DFT results

With r2SCAN+D4, we obtain for BiBrCl2 in P21/c a net magnetic moment μ of 0.00 μ_B/atom.

Calculations on MgHfRh2 in Fm-3m with DFT-r2SCAN yield a net magnetic moment μ of 0.00 μ_B/atom.

With DFT-r2SCAN, we obtain for AgAlSiS4 in I-4 a net magnetic moment μ of 0.00 μ_B/atom.

Calculations on Na2MgC4 in I-42d with DFT-r2SCAN yield a net magnetic moment μ of 0.00 μ_B/atom.